DFT results

We ran r2SCAN+rVV10 on a (110) slab of tetragonal Ag2HgI4 (#82) (half a plane of AgI2 termination above I) and found that its theoretical E_g,surf is 1.34 eV. When the (100) surface of Ba2Ti6O13 (C2/m) (ending in half a plane of O over Ba) is calculated with r2SCAN+U, the theoretical E_g,surf is 0.79 eV. We ran r2SCAN+rVV10 on a (010) slab of orthorhombic BaS5Sn2 (#56) (half a plane of BaS termination above S) and found that its theoretical E_g,surf is 1.40 eV. We ran r2SCAN+rVV10 on a (010) slab of monoclinic P2S7 (#14) (S termination above S, S, S and S) and found that its theoretical E_g,surf is 2.26 eV. We ran r2SCAN+rVV10 on the (10-14) surface of PbSnTe2 (R-3m) (ending in PbSnTe2 over PbSnTe2) and found that its theoretical E_g,surf is 0.52 eV. We ran r2SCAN+U on a (010) slab of monoclinic Ca2CrNbO6 (#14) (2 O termination above Ca) and found that its theoretical E_g,surf is 1.74 eV. We ran r2SCAN on a (001) slab of monoclinic La2O7Ti2 (O termination above O, La, O, O and La) and found that its theoretical E_g,surf is 3.31 eV. We ran r2SCAN on a (10-10) slab of trigonal BiHfO6Sb (#163) (half a plane of Bi2O4 termination above HfSb) and found that its theoretical E_g,surf is 2.72 eV. When the (100) surface of BaTaF7 (Pa-3) (ending in F over F, F (out of TaF), F, Ta (out of TaF) and F) is calculated with r2SCAN, the theoretical E_g,surf is 5.29 eV. When the (101) surface of MgNiSnO4 (Imma) (ending in half a plane of Ni over Mg) is calculated with r2SCAN+U, the theoretical E_g,surf is 1.46 eV. We ran r2SCAN on a (001) slab of beta-Ga2O3 (O termination above Ga) and found that its theoretical E_g,surf is 1.73 eV. When a (110) slab of orthorhombic B2Li2Na2O5 (#63) (half a plane of Na termination above Na) is calculated with r2SCAN, the theoretical E_g,surf is 3.37 eV. We ran r2SCAN on a (110) slab of monoclinic AgC3N3Rb2S3 (#14) (half a plane of Ag termination above Ag) and found that its theoretical E_g,surf is 3.54 eV. When a (001) slab of orthorhombic F4K2OTe (#63) (2 F termination above K2TeO) is calculated with r2SCAN, the theoretical E_g,surf is 5.09 eV. We ran r2SCAN on a (10-1) slab of monoclinic CsNdO12P4 (#4) (half a plane of O termination above 2 O, half a plane of O and NdP) (remark: 4f levels left out) and found that its theoretical E_g,surf is 5.15 eV. We ran r2SCAN+rVV10 on a (10-11) slab of rhombohedral MnPSe3 (#148) (P termination above Se) and found that its theoretical E_g,surf is 0.59 eV. When a (010) slab of orthorhombic AgLaS2SeSr (#63) (Sr termination above 2 S) is calculated with r2SCAN+rVV10, the theoretical E_g,surf is 1.41 eV. We ran r2SCAN on a (001) slab of monoclinic Ag2F8Mg (#14) (F (out of AgF) termination above F, Ag (out of AgF), F, F, Mg, F, F, AgF, F, F, AgF and F) and found that its theoretical E_g,surf is 1.07 eV. When a (010) slab of monoclinic SeSr4Te3 (#13) (Sr2TeSe termination above Sr2Te2) is calculated with r2SCAN+rVV10, the theoretical E_g,surf is 1.88 eV.